DFT results

4H-GeC (space group P63mc)
functional: SCAN+rVV10
unit-cell volume: 95.04 Å³
number of atoms in the cell: 8

spinel ZnFe2O4
functional: r²SCAN+U
unit-cell volume: 603.1 Å³
number of formula units Z: 8
volume per atom: 10.77 Å³

GdYV2O8 (space group I-4m2)
functional: PBE
unit-cell volume (24 atoms): 331.9 Å³
volume per atom: 13.83 Å³

TlLiMg3O4 (space group Cm)
functional: BEEF-vdW
unit-cell volume: 237.0 Å³
number of formula units Z: 2

NaGaSn2S6 (space group I-42d)
functional: r²SCAN
unit-cell volume (40 atoms): 1092 Å³
volume per atom: 27.29 Å³

AlTe (space group R-3m)
functional: PET-OMAD-S+D3(BJ) (machine-learned potential)
unit-cell volume (hexagonal axes, Z = 6): 346.0 Å³

rock-salt TaC (space group Fm-3m)
functional: PBE
unit-cell volume: 89.84 Å³
number of formula units Z: 4

PtCo3Al4 (space group P4/mmm)
functional: vdW-DF2
unit-cell volume (Z = 1): 106.2 Å³

PbCd3S4 (space group Pm)
functional: TM
remark: doubtful: it relaxed to a cell whose proportions differ from the given one's by over 8%
unit-cell volume: 207.4 Å³
number of formula units Z: 1
volume per atom: 25.92 Å³

Mo2RhPt (space group P3m1)
functional: PBEsol
unit-cell volume (Z = 2): 118.8 Å³

Au2AgCu (space group Cmmm)
functional: LDA
unit-cell volume: 121.5 Å³
number of formula units Z: 2

Ag7F5 (space group P-1)
functional: HSE06
unit-cell volume (Z = 1): 187.4 Å³

HfTiSi (space group P4/nmm)
functional: r²SCAN+SOC
unit-cell volume (6 atoms): 102.5 Å³
volume per atom: 17.08 Å³

Mg5S3SeTe (space group Imm2)
functional: r²SCAN
unit-cell volume: 507.0 Å³
number of formula units Z: 2

Hf4CuAg3Ge8 (space group I-42m)
functional: PET-OMAD-S (machine-learned potential)
unit-cell volume: 542.2 Å³
number of atoms in the cell: 32

orthorhombic Sb2Se3 (space group Pnma)
functional: LDA
unit-cell volume: 521.6 Å³
number of atoms in the cell: 20

Ga7AlN6Sb2 (space group Pm)
functional: PBEsol
unit-cell volume: 242.7 Å³
number of formula units Z: 1

TiNb2N3 (space group P-3m1)
functional: MACE-MPA-0 (machine-learned potential)
unit-cell volume (Z = 1): 62.69 Å³
volume per atom: 10.45 Å³

ScZr3C (space group Pm-3m)
functional: MACE-MPA-0 (machine-learned potential)
unit-cell volume: 98.57 Å³
number of formula units Z: 1

CaPtGe (space group P213)
functional: BEEF-vdW
unit-cell volume (12 atoms): 280.7 Å³
volume per atom: 23.40 Å³

Nb5V7O30 (space group P2)
functional: r²SCAN+rVV10
unit-cell volume (Z = 1): 529.2 Å³
volume per atom: 12.60 Å³

h-Fe3O4 (space group Cmcm)
functional: r²SCAN+U
unit-cell volume: 276.4 Å³
number of formula units Z: 4

LuBi(BO3)2 (space group R-3)
functional: r²SCAN
unit-cell volume (hexagonal axes): 363.3 Å³
number of atoms in the cell: 30

BaSrW2O2N4 (space group Pc)
functional: r²SCANh
unit-cell volume: 274.2 Å³
number of atoms in the cell: 20
volume per atom: 13.71 Å³